DFT results

HSE predicts that Sc3AsS2 in Immm has a theoretical bandgap of 0.00 eV.